Calculated properties

According to PBEsol+DMFT, orthorhombic Rh$_{5}$Cr in Cmmm has a maximum long-time d-shell magnetic moment in the paramagnetic phase of 1.017 μB, a largest instantaneous d-electron local moment of 2.358 μB and a quasiparticle mass renormalisation of 1.527. According to PBEsol+DMFT, monoclinic Ni$_{5}$Co in P2/m ((100) in-plane biaxial strain of +0.5%) has a maximum long-time d-shell magnetic moment in the paramagnetic phase of 1.202 μB, a largest instantaneous d-electron local moment of 1.728 μB and a quasiparticle mass renormalisation of 2.449.